Computed values

According to a hydrogen-like model (on r²SCAN+rVV10's band mass), antisite mercury on the silver sublattice in Ag$_{2}$HgSiTe$_{3}$Se in Cm, #8 (remark: a hydrogen-like estimate) has a defect's donor level by DD-RSH-CAM, below the conduction-band bottom of 0.01 eV and a defect's deepest level by DD-RSH-CAM, from the nearer band edge of 0.01 eV.
At the the study of a defect in DD-RSH-CAM (with r²SCAN's lattice and size correction) level, interstitial C in 4H-ZnS in P63mc shows a defect's donor level by DD-RSH-CAM, below the conduction-band bottom of 2.31 eV, a defect's acceptor level by DD-RSH-CAM, above the valence-band top of 3.09 eV and a defect's deepest level by DD-RSH-CAM, from the nearer band edge of 1.81 eV.